First-principles data

r²SCAN+U gives Sr2CoRuO6 in C2/m a stiffness matrix element C11 of 334 GPa, a stiffness matrix element C12 of 121 GPa, a stiffness matrix element C13 of 96.4 GPa, a stiffness matrix element C22 of 253 GPa, a stiffness matrix element C23 of 106 GPa and a stiffness matrix element C33 of 251 GPa.

r²SCAN predicts that K2Hg(BrO3)2(NO3)2 in Pnnm has a K-site V_zz of -0.86 ×10²¹ V/m², a η of the EFG at K of 0.51, an absolute value of the nuclear quadrupole coupling constant of potassium of 1.26 MHz and a K NQR frequency ν_NQR (highest line) of 0.657 MHz.

r²SCAN+rVV10 predicts that FeTa2S6 in C2/m has a D(E_F) with spin-orbit interaction of 0.14 per eV per atom and a spin-orbit-corrected cohesive energy E_coh of 5.27 eV atom⁻¹.

r²SCAN+rVV10 predicts that Ba2PF in P3m1 has an effective mass of conduction electrons within the a–b plane of 0.38 m0 and an effective mass of electrons along the crystallographic c axis of 0.46 m0.

r²SCAN+rVV10 gives Sc3HfBi4 in Cmmm a N(E_F) of 0.33 per eV per atom.

r²SCAN gives Y3IrAl3SnGe in P-6 an interband imaginary permittivity ε″ at 0.5 eV of 13, an interband imaginary permittivity ε″ at 0.75 eV of 6.0, an interband imaginary permittivity ε″ at 1 eV of 9.1, an interband imaginary permittivity ε″ at 1.25 eV of 14, an interband imaginary permittivity ε″ at 1.5 eV of 17 and an interband imaginary permittivity ε″ at 2 eV of 18.

r²SCAN with spin–orbit coupling predicts that NbV2Al in P4/mmm has a local orbital moment on V for spin quantisation along the c axis of -0.026 μB and a vanadium orbital moment m_orb for S ∥ a of -0.027 μB.

HSE06 with spin–orbit coupling predicts that Cd4TeSe2S in I-42m has a n_i at 900 K of 2.8e+15 cm^-3.

HSE gives the C-Se pair (CS–SeS) in 2H-MoS2 (remark: C_S–Se_S(-1) has its parts in two layers) a transition level ε(0/-1) measured from the VBM of 0.73 eV and a transition level ε(0/-1) measured down from the CBM of 0.70 eV.

HSE gives La11LuIn20O48 in F222 a computed bandgap of 3.64 eV.

r²SCAN gives Ba2GeF8 in C2/m an absolute value of the nuclear quadrupole coupling constant of germanium of 8.18 MHz and a Ge NQR frequency ν_NQR (highest line) of 1.32 MHz.

r²SCAN+rVV10 predicts that the Ni3S2(10-11) [R32]/GaO2H(100) [Pnma] interface has a shortest interfacial contact distance of 2.46 Å and an interface dipole (ID) of 0.359 eV.

r²SCAN gives LaCo in R-3m a mean-field transition temperature T_MF of 1990 K, a Curie–Weiss θ of 1990 K and a magnon band width of 980 meV.

r²SCAN with HSE06 band edges gives the Ba3Hf/a-HfO2 interface (remark: a learned potential made the glass; doubtful) a barrier height Φ_Bp of 4.53 eV.

r²SCAN+rVV10 gives Sb3AsS6 in P21/m a density of states effective mass for electrons of 1.1 m0, a conduction band effective density of states N_c at 300 K of 2.9e+19 cm^-3, an energy separation between the two lowest conduction bands of 0.14 eV, a valence-band hole effective mass of 1.4 m0, a hole DOS effective mass of 2.4 m0 and a N_v at 300 K of 9.2e+19 cm^-3.

r²SCAN with spin–orbit coupling gives GaGeAsS in P3m1 (remark: The undoped crystal's own electrons and holes change the coefficient by 10 μV/K or more up to 10¹⁸ per cm³ at 900 K, and the second set's often at heavier doping and lower temperature too. Those values hang on the gap, and on giving electrons and holes the same relaxation time. r2SCAN usually makes a gap too narrow. HSE06 gives these bands a gap of 1.50 eV) an intrinsic thermopower at 600 K of -170 μV/K and an intrinsic thermopower at 900 K of -124 μV/K.